DFT results

1. GdGa6 (P4/nbm): DFT-r2SCAN (remark: has imaginary modes; without LO-TO splitting) maximum zone-center phonon frequency (no LO-TO splitting) 264 cm⁻¹
2. ScSn2 (I41/amd): DFT-r2SCAN ħω_max 28 meV
3. Ba6AuZn5 (Cmmm): DFT-r2SCAN E_form -0.25 eV atom⁻¹
4. Y2Ni3Si5 (Ibam): DFT-r2SCAN theoretical density 5.52 g/cm^3, energy relative to competing phases -3 meV per atom, crystal binding energy relative to isolated atoms 5.36 eV atom⁻¹, total DOS at the Fermi energy 0.25 per eV per atom
5. Mn3P (001) surface (Cmcm), 8.6 Å thick layer: DFT (LDA) (remark: not the ground state; doubtful) total magnetic moment per atom 1.35 μB/atom
6. Pd4Cu3Ga (I4/mmm): DFT-r2SCAN Pd 4d electron count per atom (filled states) 9.4, barycentre of the filled part of the Pd 4d band referenced to the Fermi energy -3.23 eV, Cu 3d electron count per atom (filled states) 9.8, barycentre of the filled part of the Cu 3d band referenced to the Fermi energy -2.35 eV, Ga 4s electron count per atom (filled states) 1.2, barycentre of the filled part of the Ga 4s band referenced to the Fermi energy -7.30 eV
7. Ga2AlTe3 (C2/m), electrons: r2SCAN + spin-orbit coupling maximum PF/τ at 300 K 13 ×10¹⁰ W/(m K² s), maximum PF/τ at 600 K 36 ×10¹⁰ W/(m K² s), maximum PF/τ at 900 K 65 ×10¹⁰ W/(m K² s)
8. La4O3N2 (C2/m): DFT-r2SCAN bulk modulus B 92 GPa
9. KAgZrSe3 (Cmcm): r2SCAN + spin-orbit coupling E_g (r2SCAN+SOC) 0.63 eV
10. Hg3Sn3Se4Te2 (C2/m): PET-OMAD-S (machine-learned potential) bulk modulus B 56 GPa
11. BaAu2Zn9 (I41/amd): DFT-r2SCAN average volume of barium atoms by Bader partitioning 24.8 Å3, average volume of gold atoms by Bader partitioning 22.5 Å3, average volume of zinc atoms by Bader partitioning 15.2 Å3
12. Nb(110) [Im-3m] on AlInN2(100) [Pmc21] [wurtzite (11-20)], coincidence cell 2: r2SCAN+rVV10 with HSE06 band edges (remark: this method failed a lab check: a barrier's change between two metals on one substrate) n-SBH 0.250 eV, p-SBH 2.26 eV
13. rutile-type nickelous fluoride: rev-vdW-DF2 calculated direct band gap 1.27 eV [lab value: band gap 9.0 eV]
14. Sc4CSe3 (Cmmm): r2SCAN+D3(BJ) average volume per atom 18.1 Å³ per atom
15. Ag4CdSi2S7 (Cc): DFT-r2SCAN (remark: signs depend on the cell's orientation) e11 -0.02 C/m2, e12 -0.19 C/m2, e13 0.24 C/m2, e15 0.16 C/m2, e24 -0.16 C/m2, e26 -0.16 C/m2
16. CsTl2MgF5 (Immm): DFT-r2SCAN average Bader charge of Cs 0.91 e, average Bader charge of Tl 0.83 e, average Bader charge of Mg 1.79 e, average Bader charge of F -0.87 e
17. BaIrO3 (barium iridium trioxide) (C2/c): DFT-r2SCAN average Ba vibrational frequency ω_av 102 cm⁻¹, average Ir vibrational frequency ω_av 174 cm⁻¹, average O vibrational frequency ω_av 373 cm⁻¹
18. CaMg2P2 (P-3m1): DFT-HSE06 E_form -1.08 eV atom⁻¹
19. AgMgGe2O6 (C2/c): DFT-r2SCAN Ge-site V_zz -9.59 ×10²¹ V/m², EFG asymmetry (Ge) 0.61, magnitude of the Ge quadrupole coupling constant 45.4 MHz, highest zero-field quadrupole resonance frequency of the Ge nuclei 7.34 MHz
20. ScHBrCl (P-6m2): r2SCAN+rVV10 density-of-states mass of conduction electrons 7.3 m₀, effective density of states in the conduction band at 300 K 5e+20 per cm³, energy separation to the next conduction band 0.00 eV, m_h* 2.1 m₀, m*_DOS,h 3.8 m₀, effective DOS N_v (T = 300 K) 1.9e+20 per cm³
21. MgHg2CdSe4 (I-42m): r2SCAN+rVV10 shifted to the HSE06 gap RI at 589 nm (polarization ⊥ c) 2.85, refractive index along the c axis at 589 nm 2.84
22. TiAgZnCd (P4mm): HISS calculated energy band gap 0.00 eV
23. Ti4AuC2As (P-6m2): DFT-r2SCAN average volume per atom 13.6 Å³ per atom
24. CsNpVI6 (P312): DFT-HSE06 largest absolute integrated magnetization in any Np atomic sphere 3.85 Bohr magnetons, largest absolute integrated magnetization in any V atomic sphere 2.70 Bohr magnetons